Calculated properties

Sn2Te5 (No. 12) | r2SCAN+rVV10 | barrier to sliding 6.26 meV/Å²
GeSi2As3 (No. 12) | optB86b-vdW | barrier to sliding 2.57 meV/Å² | barrier to sliding, at the harder gap if there are two 2.57 meV/Å²
Ga2NiSe4 (No. 164) | r2SCAN+rVV10 | barrier to sliding 1.40 meV/Å²
AlGaSeS2 (No. 158) | r2SCAN+rVV10 | barrier to sliding 0.37 meV/Å²
Ti3Te2 (No. 139) | vdW-DF3-opt2 | barrier to sliding 7.05 meV/Å² | barrier to sliding, at the harder gap if there are two 7.05 meV/Å²
EuOBr (P4/nmm) | r²SCAN | barrier to sliding 3.56 meV/Å² | barrier to sliding, at the harder gap if there are two 3.56 meV/Å²
CrTiBr6 (P-31c) | r2SCAN+U+rVV10 | barrier to sliding 1.40 meV/Å² | barrier to sliding, at the harder gap if there are two 1.40 meV/Å²
B2S3 (No. 8) | vdW-DF3-opt2 | barrier to sliding 1.32 meV/Å² | barrier to sliding, at the harder gap if there are two 1.32 meV/Å²
V2AlSe4 (No. 11) | r2SCAN+rVV10 | barrier to sliding 1.15 meV/Å² | barrier to sliding, at the harder gap if there are two 1.15 meV/Å²
CaAuBF10 (No. 148) | r2SCAN+rVV10 | barrier to sliding 1.68 meV/Å² | barrier to sliding, at the harder gap if there are two 1.68 meV/Å²